Computed values

According to r²SCAN, B in place of Ge at the interface of NiGe(001) on Ge(001) (1.03×10¹⁴ per cm²) (remark: another sort of site lies lower; the Fermi level reaches a band edge; an idealized interface; this method failed its lab check) has a shift of the electron barrier (doped less clean) of 0.00 eV.